formula; symmetry; method; average atomic basin volume of lithium from Bader analysis [Å^3]; average atomic basin volume of yttrium from Bader analysis [Å^3]; average atomic basin volume of osmium from Bader analysis [Å^3]; average atomic basin volume of oxygen from Bader analysis [Å^3]
Li4YOsO6; C2; r²SCAN; 3.2; 11.9; 10.8; 14.7